Calculated properties

| crystal | space group | method | result |
|---|---|---|---|
| HgV4Te8 | F-43m, No. 216 | r²SCAN+rVV10 | unsigned on-site spin magnetic moment (V, w/ SOC) 1.81 μB; unsigned on-site spin magnetic moment (Te, w/ SOC) 0.15 μB; net spin moment with SOC 6.36 μB per formula unit |
| RbCdPuTe3 | Cmcm, No. 63 | r²SCAN+rVV10 | unsigned on-site spin magnetic moment (Pu, w/ SOC) 4.82 μB; net spin moment with SOC 4.87 μB per formula unit |
| Ac3Cu2MnO9 | P-3m1, No. 164 | r²SCAN+U | unsigned on-site spin magnetic moment (Cu, w/ SOC) 0.65 μB; unsigned on-site spin magnetic moment (Mn, w/ SOC) 2.73 μB |
| RbBaUO4 | I4mm, No. 107 | r²SCAN+U | unsigned on-site spin magnetic moment (U, w/ SOC) 0.81 μB |
| Hf2ZrCo2Si3 | Cmcm, No. 63 | r2SCAN | unsigned on-site spin magnetic moment (Co, w/ SOC) 0.71 μB; net spin moment with SOC 1.44 μB per formula unit |
| K2PuCl5 | Pnma, No. 62 | r²SCAN+U | unsigned on-site spin magnetic moment (Pu, w/ SOC) 4.58 μB; net spin moment with SOC 4.86 μB per formula unit |
| Tl2ThPuSe4 | P2/m, No. 10 | r²SCAN+rVV10 | unsigned on-site spin magnetic moment (Pu, w/ SOC) 5.00 μB |
| GdTeAt | Pmmn | r²SCAN+rVV10 | unsigned on-site spin magnetic moment (Gd, w/ SOC) 7.00 μB |
| Hf3Mn7Fe2 | R-3m, No. 166 | r2SCAN | unsigned on-site spin magnetic moment (Fe, w/ SOC) 1.90 μB |
| MnIrO4 | Pnc2 | r²SCAN+U | unsigned on-site spin magnetic moment (Mn, w/ SOC) 2.91 μB; unsigned on-site spin magnetic moment (Ir, w/ SOC) 0.40 μB; net spin moment with SOC 2.26 μB per formula unit |
| MnAl2Te4 | Fd-3m, No. 227 | r²SCAN+rVV10 | unsigned on-site spin magnetic moment (Mn, w/ SOC) 4.30 μB |
| U2AsON | P3m1, No. 156 | r2SCAN | unsigned on-site spin magnetic moment (U, w/ SOC) 1.50 μB; net spin moment with SOC 3.72 μB per formula unit |
| AuNpI5 | C2/c, No. 15 | r²SCAN+rVV10 | unsigned on-site spin magnetic moment (Np, w/ SOC) 3.01 μB |
| K2SrPuF8 | I-4m2, No. 119 | r²SCAN+U | unsigned on-site spin magnetic moment (Pu, w/ SOC) 3.45 μB; net spin moment with SOC 3.85 μB per formula unit |
| InGa2UBr8 | P2/m, No. 10 | r²SCAN+rVV10 | unsigned on-site spin magnetic moment (U, w/ SOC) 2.59 μB; net spin moment with SOC 2.90 μB per formula unit |
| Ba2PuO2(AsO4)2 | C2/m, No. 12 | r²SCAN+U | unsigned on-site spin magnetic moment (Pu, w/ SOC) 1.55 μB; net spin moment with SOC 1.92 μB per formula unit |